Calculated properties

Compound & Space group & Method & Result \\
\hline
HgI & No. 139 & r2SCAN+D4 & volume of the conventional unit cell 290.0 Å³; number of atoms in the cell 8 \\
MnNa$_2$GeS$_4$ & No. 121 & MACE-MPA-0 (machine-learned potential) & unit cell volume (16 atoms) 341.2 Å³ \\